When interstitial Fe in Sm3NS3 [Pnma] is calculated with the study of a defect in HSE06 (with r²SCAN's lattice and size correction) (remark: 4f levels left out), the deepest defect level from the nearest band edge (HSE06) is 0.76 eV.